Simulation summary

When a-Si₀.₈₁Sr₀.₁₉O₀.₆₂₂N₀.₇₉₂ is calculated with r²SCAN+rVV10 (remark: a learned potential made the glass), the minimum thermal conductivity κ_min at 300 K from the Cahill model is 1.2 W/(m·K), the Cahill-Pohl minimum thermal conductivity at high temperature is 1.5 W/(m·K), the longitudinal sound speed cL is 6.95 km s⁻¹ and the transverse sound velocity is 4.03 km s⁻¹.